First-principles data

HSE12s gives MnPdP in P-62m (spins up-up-down) (remark: doubtful: the result may owe much to the strain of another method's geometry) an E − E(FM start) of 84.10 meV per Mn atom.